When CaVO3 (perovskite type, Pnma) is measured, the density is 4.291 g/cm³ (X-ray cell volume). When CaVO3 (C2/c) is calculated with r2SCAN+U, the formation energy relative to the convex hull is 12 meV per atom and the ρ is 4.29 g/cm^3. We ran r2SCAN+U on HgV2(P2O7)2 (P-1) and found that its second-order elastic constant C24 is 27.9 GPa, its second-order elastic constant C25 is 23.4 GPa, its second-order elastic constant C26 is -5.9 GPa, its second-order elastic constant C34 is 12.1 GPa, its second-order elastic constant C35 is -0.2 GPa and its second-order elastic constant C36 is -21.5 GPa.